Simulation summary

[SevenNet-l3i5 (machine-learned potential)] NaBaZrNbO6 (F-43m), neutral Na self-interstitial (Na_i), relative to the pure elements, supercell of 30 atoms: defect formation energy = 0.6 eV
[GGA-PBEsol] intermetallic Mg4Rh2Ag3 (P-3m1), neutral Ag-on-Rh antisite defect (Ag_Rh), relative to the pure elements, supercell of 36 atoms: defect formation energy = 0.4 eV
[PET-OMat-S (machine-learned potential)] Zr5Al2Sn (Fmmm), neutral Zr vacancy (14-fold site), 32-atom cell, from the pure elements: defect formation energy = 2.5 eV
[r²SCAN+rVV10] copper mercury aluminum telluride (CuHg2AlTe4) (Pmn2_1), neutral missing Al atom (v_Al), Al-rich conditions: defect formation energy = 2.2 eV
[r²SCAN] magnesium metaphosphate (C2/c), neutral missing P atom (v_P), 8f (0.2, 0.01, 0.7), under phosphorus-rich growth conditions: defect formation energy = 11.5 eV
[r²SCAN] Ca3Al3SbSi2O14 (P321), neutral Si vacancy, Si-rich: defect formation energy = 12.6 eV
[PBEsol+D3] strontium tin oxide (Sr6Sn2O) (P2_1/c), neutral missing Sr atom (v_Sr) (site 3 of 3), relative to the pure elements, supercell of 36 atoms (remark: doubtful: it includes the strain energy of another functional's geometry): defect formation energy = 1.5 eV
[r²SCAN] AlGeTe (R-3m), neutral Te vacancy, Te-rich: defect formation energy = 3.2 eV
[r²SCAN] BaLa4FeCu4O13 (P4/m), neutral Cu-on-La antisite, 46-atom cell, from the pure elements (remark: doubtful): defect formation energy = 9.0 eV
[HSE06+D3(BJ)] InGa3S4 (R3m), neutral S vacancy (site 2 of 4), 32-atom cell, from the pure elements (remark: doubtful: it includes the strain energy of another functional's geometry): defect formation energy = 2.5 eV
[r²SCAN] thulium hafnium nitride (Tm4HfN5) (I4/m), neutral missing N atom (v_N), N-rich conditions: defect formation energy = 4.6 eV
[mBEEF] Ca3Pt2Ge3 (P21/m), neutral C interstitial, 32-atom cell, from the pure elements (remark: doubtful: it includes the strain energy of another functional's geometry): defect formation energy = 2.8 eV
[r²SCAN] calcium indium nitride (Ca4In2N) (I4_1/amd), neutral missing In atom (v_In), In-rich conditions: defect formation energy = 2.2 eV
[r²SCAN] lanthanum ruthenium silver nitride (La2RuAgN) (P4/mmm), neutral missing Ag atom (v_Ag), Ag-rich conditions: defect formation energy = 0.6 eV
[GGA-PBEsol] titanium niobium tantalum carbide (TiNb4TaC6) (P1), neutral missing C atom (v_C) (next to 5 Nb and 1 Ta), relative to the pure elements, supercell of 36 atoms: defect formation energy = 0.1 eV
[HSE] SrI4 (P-1), neutral I vacancy (next to 2 I and 1 Sr), 30-atom cell, Sr-rich (remark: doubtful: it includes the strain energy of another functional's geometry): defect formation energy = -0.2 eV